| formula | space group | method | result |
|---|---|---|---|
| LaMg2NiAl | P4/mmm | r2SCAN meta-GGA | unit-cell volume (5 atoms) 107.5 Å³ |
| RuAu4 | R-3m | GGA-PBE | unit-cell volume (hexagonal axes, 15 atoms) 257.0 Å³ |
| Th2Pt2Sn | P4/mbm | r2SCAN meta-GGA | unit-cell volume 240.9 Å³; number of formula units Z 2 |
| Zr3Pt | Pm-3n | SevenNet-0 (machine-learned potential) | unit-cell volume (8 atoms) 163.2 Å³; volume per atom 20.40 Å³ |
| MgPbC2N4 | C2/m | PET-OMAD-S (machine-learned potential) | unit-cell volume 218.4 Å³; number of atoms in the cell 16 |
| NbAs2 (niobium diarsenide) | C2/m | PET-OMAD-S+D3(BJ) (machine-learned potential) | unit-cell volume (Z = 4) 204.7 Å³; volume per atom 17.06 Å³ |
| HfMoW2Si4 | Pmmm | r2SCAN+SOC | unit-cell volume 119.8 Å³; number of formula units Z 1 |
| Ca2SrAl2As4 | C2/m | PET-MAD-S 1.6 (machine-learned potential) | unit-cell volume (Z = 2) 447.8 Å³; volume per atom 24.88 Å³ |
| Ti2Ta3C5 | C2/m | GGA-PBE | unit-cell volume (Z = 2) 216.9 Å³ |
| LuHf2Zr | Pmm2 | DFT-LDA | unit-cell volume (Z = 1) 88.13 Å³ |
| TaW3 | P2/m | GGA-PBE | unit-cell volume 66.27 Å³; number of atoms in the cell 4 |
| Co3FeNi2P4 | Pm | GGA-PBE | unit-cell volume (10 atoms) 116.9 Å³ |
| PbSi5CGe5 | P3m1 | r2SCAN meta-GGA | unit-cell volume 250.4 Å³; number of formula units Z 1 |
| Zn4GaGe | Pmmm | SG4 | unit-cell volume 93.15 Å³; number of atoms in the cell 6 |
| rock-salt lead telluride | Fm-3m | PBE+SOC | unit-cell volume 286.3 Å³; number of atoms in the cell 8 |
| PtNiSi | P4/nmm | r2SCAN meta-GGA | unit-cell volume 75.82 Å³; number of atoms in the cell 6 |